DFT (r2SCAN) gives ScHfIrPtSb2 (R3m, #160) an average volume per atom of 21.1 Å³/atom.
SG4 predicts that Pb2SnS3 (Immm, #71) has an average volume per atom of 24.8 Å³/atom.
DFT (r2SCAN) gives SrPd4GaSn2 (R-3m, #166) an average volume per atom of 20.2 Å³/atom.
r2SCAN+D3(BJ) predicts that TeP2O6F2 (P-3) has an average volume per atom of 14.2 Å³/atom.